MgHfAl (Cmcm, no. 63) by PET-MAD, harmonic, on a structure that the potential relaxed and DFT didn't => lowest optical phonon at Γ (negative if imaginary) by a learned potential 7 cm⁻¹, highest phonon at Γ without the LO shift by a learned potential 402 cm⁻¹, lowest phonon among the waves that double the cell (negative if imaginary) by a learned potential 2 cm⁻¹, most imaginary phonon (negative, or 0 if there is none) by a learned potential 0 cm⁻¹, top of the phonon spectrum by a learned potential 402 cm⁻¹, mean phonon frequency by a learned potential 191 cm⁻¹
GeSbSe₄ (Imm2, no. 44) by PET-MAD, harmonic, on a structure that the potential relaxed and DFT didn't => lowest optical phonon at Γ (negative if imaginary) by a learned potential 9 cm⁻¹, highest phonon at Γ without the LO shift by a learned potential 307 cm⁻¹, lowest phonon among the waves that double the cell (negative if imaginary) by a learned potential -7 cm⁻¹, top of the phonon spectrum by a learned potential 311 cm⁻¹